Computed values

crystal; method; remark; result
Cmcm Pd3S(110) on Pnnm OsSb2(010), fit 4; r²SCAN+rVV10; this method failed a lab check: work of separation; work of interfacial separation 2.35 J/m^2
tetragonal AgInS2 (110)/orthorhombic BaTiO3 (010) interface; r²SCAN+rVV10; -; "work of interfacial separation 1.23 J/m^2; shortest interatomic distance across the interface 2.21 Å; interfacial dipole shift 1.25 eV"
Pm-3m CoGa(110) on P-3m1 MgI2(0001); r²SCAN+rVV10; this method failed a lab check: work of separation; work of interfacial separation 0.271 J/m^2
Cr (110) on SrF2 (110) (fluorite type); r²SCAN+rVV10; this method failed a lab check: a work of adhesion's change between two substrates; "work of separation (WoS) 0.65 J/m^2; interfacial work of adhesion (bounded above by 2γ of the metal) 0.65 J/m^2; contact angle θ 142 °"
Cu(111) on YAlO3(001) (orthorhombic perovskite structure); r²SCAN+rVV10; this method failed a lab check: a work of adhesion's change between two substrates; "work of separation (WoS) 1.18 J/m^2; interfacial work of adhesion (bounded above by 2γ of the metal) 1.18 J/m^2; contact angle θ 111 °"
tetragonal Cu2HgSiTe4 (001)/orthorhombic MoO3 (100) interface; r²SCAN+rVV10; -; "work of interfacial separation 0.40 J/m^2; shortest interatomic distance across the interface 1.90 Å; interfacial dipole shift -2.03 eV"
Pnma TiB(210) on Fm-3m NdTe(100); r²SCAN+rVV10; -; "work of interfacial separation 2.04 J/m^2; shortest interatomic distance across the interface 2.69 Å; contact potential difference Φ(TiB) − Φ(NdTe) 1.24 eV"
cubic BAs (110)/orthorhombic Si2CN4 (100) interface; r²SCAN+rVV10; -; "work of interfacial separation 1.27 J/m^2; shortest interatomic distance across the interface 1.56 Å; interfacial dipole shift 0.373 eV"
orthorhombic ZrSi2 (010)/cubic VN (100) interface; r²SCAN+rVV10; -; "work of interfacial separation 2.40 J/m^2; shortest interatomic distance across the interface 2.17 Å"
CuPd (110) on Ni2B (112) (CuAl2 type); r²SCAN+rVV10; -; "work of separation (WoS) 3.83 J/m^2; interfacial work of adhesion (bounded above by 2γ of the metal) 3.83 J/m^2; contact angle θ 16 °; interfacial spacing d 1.54 Å"
Mo(110) on Ta-ended TaN(10−12) (tungsten carbide structure); r²SCAN+rVV10; -; "work of separation (WoS) 4.57 J/m^2; interfacial work of adhesion (bounded above by 2γ of the metal) 4.57 J/m^2; contact angle θ 69 °; interfacial spacing d 2.08 Å"
cubic Gd2O3 (110)/orthorhombic LiB3O5 (100) interface; r²SCAN+rVV10; -; "work of interfacial separation 1.91 J/m^2; shortest interatomic distance across the interface 1.41 Å; interfacial dipole shift -1.68 eV"
tetragonal NbAs (101)/hexagonal MoTe2 (0001) interface; r²SCAN+rVV10; this method failed a lab check: work of separation; work of interfacial separation 0.62 J/m^2
Pm-3m TiRu(110) on P-6m2 TaN(10-10); r²SCAN+rVV10; -; "work of interfacial separation 3.66 J/m^2; shortest interatomic distance across the interface 1.95 Å; contact potential difference Φ(TiRu) − Φ(TaN) -0.76 eV"
tetragonal K2PdCl4 (111)/orthorhombic ScAlN2 (010) [wurtzite (10-10)] interface; r²SCAN+rVV10; -; "work of interfacial separation 1.32 J/m^2; shortest interatomic distance across the interface 2.03 Å; interfacial dipole shift 0.87 eV"
cubic NdSb (100)/orthorhombic YBO3 (100) interface; r²SCAN+rVV10; this method failed a lab check: work of separation; work of interfacial separation 0.92 J/m^2
P63/mmc C(0001) on Cmcm HfGe2(010), fit 3; r²SCAN+rVV10; -; "work of interfacial separation 0.477 J/m^2; shortest interatomic distance across the interface 2.67 Å; contact potential difference Φ(C) − Φ(HfGe2) 0.248 eV"
cubic Cr3Si (110)/monoclinic HfSe3 (001) interface; r²SCAN+rVV10; this method failed a lab check: work of separation; work of interfacial separation 3.20 J/m^2
cubic Mg2Si (110)/orthorhombic Sr2GeSe4 (100) interface; r²SCAN+rVV10; -; "work of interfacial separation 0.71 J/m^2; shortest interatomic distance across the interface 2.64 Å; interfacial dipole shift 1.37 eV"
orthorhombic HfGeTe4 (010)/cubic Si (100) interface, coincidence cell 3; r²SCAN+rVV10; -; "work of interfacial separation 0.806 J/m^2; shortest interatomic distance across the interface 2.50 Å; interfacial dipole shift -0.476 eV"
In (101) on Ca-terminated CaSnO3 (010) (orthorhombic perovskite type); r²SCAN+rVV10; this method failed its lab check; "work of separation (WoS) 0.77 J/m^2; interfacial work of adhesion (bounded above by 2γ of the metal) 0.77 J/m^2; contact angle θ 61 °"
Pm-3m ScAl3(111) on Pm-3m ZrRh3(111); r²SCAN+rVV10; -; "work of interfacial separation 4.65 J/m^2; shortest interatomic distance across the interface 2.62 Å; contact potential difference Φ(ScAl3) − Φ(ZrRh3) -0.09 eV"
hexagonal MoN (10-10)/hexagonal MoC (10-10) interface; r²SCAN+rVV10; -; "work of interfacial separation 4.08 J/m^2; shortest interatomic distance across the interface 2.03 Å"
monoclinic HfS3 (001)/orthorhombic V2MoO8 (010) interface; r²SCAN+rVV10; -; "work of interfacial separation 0.34 J/m^2; shortest interatomic distance across the interface 3.05 Å; interfacial dipole shift -0.74 eV"
cubic Al (100)/monoclinic ZrO2 (111) interface; r²SCAN+rVV10; this method failed a lab check: work of separation; work of interfacial separation 1.05 J/m^2
cubic CoSi2 (111)/tetragonal AgGaS2 (110) interface; r²SCAN+rVV10; this method failed a lab check: work of separation; work of interfacial separation 1.22 J/m^2
cubic Ta (100)/tetragonal ZnF2 (100) interface; r²SCAN+rVV10; this method failed a lab check: work of separation; work of interfacial separation 2.21 J/m^2
cubic LaS (100)/cubic Tm2O3 (110) interface; r²SCAN+rVV10; this method failed a lab check: work of separation; work of interfacial separation 0.96 J/m^2
Pmmn RuB2(001) on P42/mnm RuO2(101); r²SCAN+rVV10; -; "work of interfacial separation 3.02 J/m^2; shortest interatomic distance across the interface 1.98 Å; contact potential difference Φ(RuB2) − Φ(RuO2) -1.90 eV"
cubic Cu (111)/hexagonal CdS (11-20) interface; r²SCAN+rVV10; this method failed a lab check: work of separation; work of interfacial separation 1.27 J/m^2
tetragonal RbAlF4 (100)/hexagonal GaN (10-10) interface; r²SCAN+rVV10; -; "work of interfacial separation 0.90 J/m^2; shortest interatomic distance across the interface 1.86 Å; interfacial dipole shift -0.22 eV"
Mg (0001) on ZrO2 (−111) (baddeleyite structure); r²SCAN+rVV10; this method failed its lab check; "work of separation (WoS) 1.03 J/m^2; interfacial work of adhesion (bounded above by 2γ of the metal) 1.03 J/m^2; contact angle θ 57 °"